Simulation summary

HSE06 hybrid DFT gives the (1 0 0) surface of MnCo₅Zn₂ intermetallic (space group I4/mmm, tetragonal) (slab thickness = 10.0 Å) a calculated band gap of 0.00 eV. r2SCAN meta-GGA gives CrZn₅ intermetallic (space group P6̄2m, hexagonal) a nearest neighbours (Zn–Zn) of 2.67 Å and a nearest neighbours (Cr–Zn) of 2.73 Å. r²SCAN+rVV10 gives europium gold antimonide (EuAuSb) (space group P6₃/mmc, hexagonal) a nearest neighbours (Au–Sb) of 2.70 Å and a nearest neighbours (Eu–Au) of 3.41 Å. r2SCAN meta-GGA predicts that the (0 0 1) surface of calcium ruthenium germanide (CaRu₂Ge₂) (space group I4/mmm, tetragonal) (terminated by Ca over Ge) has a work function of 2.28 eV.